Simulation summary

With HSE06, we obtain for triclinic C8H4FN3O3 [P-1, triclinic] a computed band gap of 3.09 eV.

Calculations on hexagonal MnMoSe4 [P-6m2, hexagonal] with r2SCAN+rVV10 yield a computed least direct gap slope with log volume of 0.54 eV, a log moment slope with log volume of 0.39 and a hydrostatic bulk modulus of 34.2 GPa.

Calculations on rhombohedral Er2Rh3Ge [R-3m, rhombohedral] with r²SCAN yield a formation energy of -0.99 eV per atom.

With HSE06, we obtain for a random alloy of GdxY1−xAlO3 (x = 0.75) [Pnma, orthorhombic] a computed band gap of 6.96 eV.